Calculated properties

B1 YbTe | HSE06+D3 | isotropic shear modulus: 31.3 GPa | Young's modulus (isotropic average): 76.0 GPa | Poisson's ratio (polycrystalline average): 0.216 | C11: 121 GPa | C12: 6.5 GPa | C13: 6.5 GPa